Simulation summary

| formula | symmetry | method | E_f [eV per atom] |
|---|---|---|---|
| TiRhCu2 | I4/mmm | DFT-r2SCAN | -0.41 |